First-principles data

Task: estimate the DFT (r2SCAN) result for Sr2Ag3In4Ga (P-4m2).
Answer: crystal density 6.77 g/cm³